Simulation summary

crystal	symmetry	functional	result
hexagonal LaHf3	P-6m2	HSEsol	cell volume V (4 atoms) 98.50 Å³
tetragonal Sr3Ga	P4/mmm	HSE06	cell volume V (Z = 1) 169.6 Å³; volume per atom 42.40 Å³
CuAu-ordered Ga2SbAs	P-4m2	PBE	cell volume V 107.3 Å³; number of formula units Z 1
Ta4Al3	P6/mmm	TM	cell volume V (Z = 1) 114.9 Å³
cubic PtCdSi	F-43m	SevenNet-l3i5 (machine-learned potential)	cell volume V 233.5 Å³; number of atoms in the cell 12
monoclinic aluminium monoselenide	C2/m	SevenNet-0+D3(BJ) (machine-learned potential)	cell volume V 199.9 Å³; number of formula units Z 4; volume per atom 24.99 Å³
orthorhombic strontium tantalum oxynitride	Ama2	r²SCAN	cell volume V (Z = 8) 522.8 Å³
orthorhombic Nb2B3	Cmcm	r²SCAN	cell volume V (20 atoms) 201.8 Å³; volume per atom 10.09 Å³
monoclinic Sb2SiS4F4	C2	r²SCAN+rVV10	cell volume V 527.3 Å³; number of formula units Z 2
CaCl2-type VO2	Pnnm	MACE-MPA-0 (machine-learned potential)	cell volume V 62.04 Å³; number of atoms in the cell 6
wurtzite beryllium telluride	-	PBE	cell volume V 90.81 Å³; number of atoms in the cell 4
orthorhombic Ta3NbPt5	Imm2	PBEsol	cell volume V (Z = 2) 288.1 Å³; volume per atom 16.01 Å³
cubic CsMgPO4·6H2O	-	r²SCAN	cell volume V (Z = 4) 1006 Å³; volume per atom 10.06 Å³
monoclinic Ga4NAs3	Cm	r²SCAN	cell volume V (Z = 2) 312.2 Å³
tetragonal La2AsTe	P4/mmm	MACE-MPA-0 (machine-learned potential)	cell volume V (Z = 1) 127.2 Å³; volume per atom 31.79 Å³
CaSiBr	P-3m1	LDA	cell volume V 145.9 Å³; number of atoms in the cell 6
CoPdNi4	P3m1	EAM (force field)	cell volume V (Z = 1) 70.55 Å³
tetragonal KBiTi2O6	I4mm	r²SCAN	cell volume V 260.4 Å³; number of formula units Z 2
In5GaAsP3Sb2	P1	PBEsol	cell volume V (12 atoms) 332.4 Å³
trigonal Bi5AsSe3Te3	P3m1	LDA	cell volume V 352.0 Å³; number of formula units Z 1; volume per atom 29.33 Å³
rhombohedral BiGeTe3	R-3	vdW-DF-cx	cell volume V (hexagonal axes) 979.5 Å³; number of atoms in the cell 30; volume per atom 32.65 Å³
BaMo2O7	P-1	r²SCAN	cell volume V (Z = 4) 598.4 Å³
tetragonal CeCuOSe	P4/nmm	HSE06	cell volume V 143.0 Å³; number of atoms in the cell 8
cubic ZrRu2Ge	Fm-3m	r²SCAN	cell volume V (16 atoms) 244.0 Å³